PBEsol predicts that Cd2Hg3ZnS6 (Cm) has a cell volume V (24 atoms) of 576.6 Å³.

MS1 gives KCd2InTe4 (I-42m, no. 121) a conventional cell volume (Z = 2) of 633.2 Å³ and a volume per atom of 39.58 Å³.

rev-vdW-DF2 gives RbHg2ScTe4 (I222) a cell volume (16 atoms) of 606.9 Å³.

r²SCAN predicts that Bi2S3 (R-3m, no. 166) has a unit cell volume (hexagonal axes, Z = 3) of 368.0 Å³ and a volume per atom of 24.53 Å³.

optB88-vdW gives ZnCd2STe2 (I-4m2, no. 119) a volume of the unit cell of 370.4 Å³ and a number of formula units Z of 2.

r²SCAN predicts that Cd3InGaAs2Se2S (Cm) has a conventional cell volume of 534.4 Å³, a number of formula units Z of 2 and a volume per atom of 26.72 Å³.

PET-OMAD-S (machine-learned potential) predicts that B3 BeS has a conventional cell volume of 113.4 Å³ and a number of formula units Z of 4.

optB86b-vdW gives Pt4CuAl3 (P4/mmm, no. 123) a cell volume of 114.2 Å³ and a number of atoms in the cell of 8.

r²SCAN gives Y3O3BrCl2 (Pmmn) a conventional cell volume of 342.2 Å³, a number of atoms in the cell of 18 and a volume per atom of 19.01 Å³.

r²SCAN gives BaCd(SeO3)2 (Pnma) a unit-cell volume (40 atoms) of 648.0 Å³.

PBE gives ordered Sn0.25Si0.75O2 (P2/m, no. 10) a volume of the unit cell of 109.1 Å³ and a number of atoms in the cell of 12.

LDA gives CaSnCl4 (C2/m, no. 12) a volume of the unit cell (12 atoms) of 315.7 Å³ and a volume per atom of 26.31 Å³.

PET-OMat-S (machine-learned potential) gives Lu3Ru2Zn4 (C2/m, no. 12) a conventional cell volume of 336.1 Å³ and a number of atoms in the cell of 18.

PBE gives Li2TiTeO6 (Pmm2, no. 25) a cell volume (10 atoms) of 118.3 Å³ and a volume per atom of 11.83 Å³.

MACE-MPA-0 (machine-learned potential) gives PtGeSi (I-4m2, no. 119) a unit cell volume of 103.1 Å³ and a number of atoms in the cell of 6.

HSE06 gives La2Au3Al4Ge (P-4m2, no. 115) a cell volume (Z = 1) of 206.5 Å³ and a volume per atom of 20.65 Å³.